Task: estimate the r2SCAN result for LaCo₂Zn (space group No. 166).
Answer: EFG tensor eigenvalue V_zz for La -10.9 ×10²¹ V/m², quadrupole asymmetry parameter for lanthanum 0.00, magnitude of C_Q(La) 54.5 MHz, highest NQR transition frequency for La 11.7 MHz, EFG tensor eigenvalue V_zz for Co 5.40 ×10²¹ V/m² and quadrupole asymmetry parameter for cobalt 0.00

Q: What does r2SCAN give for CaRuPtGe₂ (space group No. 119)?
A: The EFG tensor eigenvalue V_zz for Ca is -1.95 ×10²¹ V/m², the quadrupole asymmetry parameter for calcium is 0.00, the magnitude of C_Q(Ca) is 1.93 MHz, the highest NQR transition frequency for Ca is 0.413 MHz and the quadrupole asymmetry parameter for ruthenium is 0.00.

Task: estimate the r²SCAN+rVV10 result for TlSnCl3 (space group R-3).
Answer: EFG tensor eigenvalue V_zz for Tl -0.62 ×10²¹ V/m², quadrupole asymmetry parameter for thallium 0.00, EFG tensor eigenvalue V_zz for Sn -14.9 ×10²¹ V/m², quadrupole asymmetry parameter for tin 0.00, EFG tensor eigenvalue V_zz for Cl 9.54 ×10²¹ V/m² and quadrupole asymmetry parameter for chlorine 0.23

Task: estimate the r²SCAN+rVV10 result for RbK₂Ag₃Bi₂ (space group No. 166).
Answer: EFG tensor eigenvalue V_zz for Rb -0.44 ×10²¹ V/m², quadrupole asymmetry parameter for rubidium 0.00, magnitude of C_Q(Rb) 1.43 MHz, highest NQR transition frequency for Rb 0.713 MHz, EFG tensor eigenvalue V_zz for K 1.84 ×10²¹ V/m² and quadrupole asymmetry parameter for potassium 0.00

Task: estimate the r²SCAN+U result for Li₄SrCu₃F₁₂ (space group No. 204).
Answer: EFG tensor eigenvalue V_zz for Li 0.066 ×10²¹ V/m², quadrupole asymmetry parameter for lithium 0.00, magnitude of C_Q(Li) 0.064 MHz, highest NQR transition frequency for Li 0.032 MHz, EFG tensor eigenvalue V_zz for Sr 0.00 ×10²¹ V/m² and EFG tensor eigenvalue V_zz for Cu -16.2 ×10²¹ V/m²

Task: estimate the r²SCAN+U result for CaMg14MnO16 (space group P4/mmm).
Answer: EFG tensor eigenvalue V_zz for Ca -3.76 ×10²¹ V/m², quadrupole asymmetry parameter for calcium 0.00, magnitude of C_Q(Ca) 3.71 MHz, highest NQR transition frequency for Ca 0.795 MHz, EFG tensor eigenvalue V_zz for Mn -0.77 ×10²¹ V/m² and quadrupole asymmetry parameter for manganese 0.00

Task: estimate the r2SCAN result for Y₂Zn₅Ga (space group No. 63).
Answer: EFG tensor eigenvalue V_zz for Ga -0.35 ×10²¹ V/m², quadrupole asymmetry parameter for gallium 0.59, magnitude of C_Q(Ga) 1.44 MHz and highest NQR transition frequency for Ga 0.759 MHz

Q: What does r2SCAN give for ScIrGe (space group P4/nmm)?
A: The EFG tensor eigenvalue V_zz for Sc is -2.68 ×10²¹ V/m², the quadrupole asymmetry parameter for scandium is 0.00, the magnitude of C_Q(Sc) is 14.3 MHz, the highest NQR transition frequency for Sc is 3.05 MHz, the EFG tensor eigenvalue V_zz for Ge is -5.54 ×10²¹ V/m² and the quadrupole asymmetry parameter for germanium is 0.00.

Task: estimate the r²SCAN+rVV10 result for KAgPuS₃ (space group No. 63).
Answer: EFG tensor eigenvalue V_zz for K 0.48 ×10²¹ V/m², quadrupole asymmetry parameter for potassium 0.00, magnitude of C_Q(K) 0.699 MHz, highest NQR transition frequency for K 0.349 MHz, EFG tensor eigenvalue V_zz for Ag -4.88 ×10²¹ V/m² and quadrupole asymmetry parameter for silver 0.02

Q: What does r2SCAN give for ZrNiIr₂ (space group No. 123)?
A: The EFG tensor eigenvalue V_zz for Zr is -2.88 ×10²¹ V/m², the quadrupole asymmetry parameter for zirconium is 0.00, the magnitude of C_Q(Zr) is 12.2 MHz, the highest NQR transition frequency for Zr is 3.67 MHz, the EFG tensor eigenvalue V_zz for Ni is 1.57 ×10²¹ V/m² and the quadrupole asymmetry parameter for nickel is 0.00.

Task: estimate the r2SCAN result for Tm₃PbC (space group No. 221).
Answer: EFG tensor eigenvalue V_zz for Pb 0.00 ×10²¹ V/m² and EFG tensor eigenvalue V_zz for C 0.00 ×10²¹ V/m²

Task: estimate the r²SCAN+rVV10 result for Ag3InBr8 (space group C2/m).
Answer: EFG tensor eigenvalue V_zz for In 6.99 ×10²¹ V/m², quadrupole asymmetry parameter for indium 0.13, magnitude of C_Q(In) 130 MHz and highest NQR transition frequency for In 21.7 MHz

Task: estimate the r2SCAN result for Co2GeAs (space group P21/c).
Answer: EFG tensor eigenvalue V_zz for Ge 7.93 ×10²¹ V/m², quadrupole asymmetry parameter for germanium 0.93, magnitude of C_Q(Ge) 37.6 MHz, highest NQR transition frequency for Ge 5.80 MHz, EFG tensor eigenvalue V_zz for As -9.16 ×10²¹ V/m² and quadrupole asymmetry parameter for arsenic 0.66

Q: What does r2SCAN give for Ti2CrMnIr2Al2 (space group P-4m2)?
A: The EFG tensor eigenvalue V_zz for Al is -0.31 ×10²¹ V/m², the quadrupole asymmetry parameter for aluminum is 0.60, the magnitude of C_Q(Al) is 1.12 MHz and the highest NQR transition frequency for Al is 0.315 MHz.

Q: What does r2SCAN give for Hf3V8Sn (space group P3m1)?
A: The EFG tensor eigenvalue V_zz for Sn is -2.11 ×10²¹ V/m² and the quadrupole asymmetry parameter for tin is 0.24.

Q: What does r²SCAN+U give for Ba₂GaMoO₆ (space group No. 139)?
A: The EFG tensor eigenvalue V_zz for Ba is -4.14 ×10²¹ V/m², the quadrupole asymmetry parameter for barium is 0.00, the magnitude of C_Q(Ba) is 23.6 MHz, the highest NQR transition frequency for Ba is 11.8 MHz, the EFG tensor eigenvalue V_zz for Ga is 4.46 ×10²¹ V/m² and the quadrupole asymmetry parameter for gallium is 0.00.

Q: What does r2SCAN give for Hf₄ZnAl (space group No. 12)?
A: The EFG tensor eigenvalue V_zz for Zn is 1.88 ×10²¹ V/m², the quadrupole asymmetry parameter for zinc is 0.80, the magnitude of C_Q(Zn) is 5.55 MHz, the highest NQR transition frequency for Zn is 1.52 MHz, the EFG tensor eigenvalue V_zz for Al is 0.61 ×10²¹ V/m² and the quadrupole asymmetry parameter for aluminum is 0.61.

Task: estimate the r2SCAN result for CeAg₈Se₆ (space group No. 148).
Answer: EFG tensor eigenvalue V_zz for Se 14.0 ×10²¹ V/m² and quadrupole asymmetry parameter for selenium 0.89

Q: What does r²SCAN+rVV10 give for AgNb₂F₁₂ (space group No. 2)?
A: The EFG tensor eigenvalue V_zz for Ag is -22.5 ×10²¹ V/m², the quadrupole asymmetry parameter for silver is 0.10, the EFG tensor eigenvalue V_zz for Nb is -5.99 ×10²¹ V/m², the quadrupole asymmetry parameter for niobium is 0.33, the magnitude of C_Q(Nb) is 46.4 MHz and the highest NQR transition frequency for Nb is 7.66 MHz.

Task: estimate the r²SCAN+rVV10 result for Sr₂YbI₆ (space group No. 162).
Answer: EFG tensor eigenvalue V_zz for Sr 0.097 ×10²¹ V/m², quadrupole asymmetry parameter for strontium 0.00, magnitude of C_Q(Sr) 0.713 MHz, highest NQR transition frequency for Sr 0.119 MHz, EFG tensor eigenvalue V_zz for Yb 1.25 ×10²¹ V/m² and quadrupole asymmetry parameter for ytterbium 0.00

Task: estimate the r²SCAN+rVV10 result for Na₃Sr₃Bi₂Sb (space group No. 189).
Answer: EFG tensor eigenvalue V_zz for Na 0.35 ×10²¹ V/m², quadrupole asymmetry parameter for sodium 0.96, magnitude of C_Q(Na) 0.870 MHz, highest NQR transition frequency for Na 0.498 MHz, EFG tensor eigenvalue V_zz for Sr 3.97 ×10²¹ V/m² and quadrupole asymmetry parameter for strontium 0.12

Q: What does r2SCAN give for Ba2SiO4 (space group Pnma)?
A: The EFG tensor eigenvalue V_zz for Si is -1.05 ×10²¹ V/m² and the quadrupole asymmetry parameter for silicon is 0.84.

Q: What does r2SCAN give for KPbVO₅ (space group No. 15)?
A: The EFG tensor eigenvalue V_zz for V is -2.09 ×10²¹ V/m², the quadrupole asymmetry parameter for vanadium is 0.60, the magnitude of C_Q(V) is 2.62 MHz and the highest NQR transition frequency for V is 0.541 MHz.

Task: estimate the r²SCAN+rVV10 result for CaTe₂F₁₀ (space group No. 15).
Answer: EFG tensor eigenvalue V_zz for Ca 1.32 ×10²¹ V/m², quadrupole asymmetry parameter for calcium 0.56, magnitude of C_Q(Ca) 1.30 MHz, highest NQR transition frequency for Ca 0.269 MHz, EFG tensor eigenvalue V_zz for Te -40.4 ×10²¹ V/m² and quadrupole asymmetry parameter for tellurium 0.05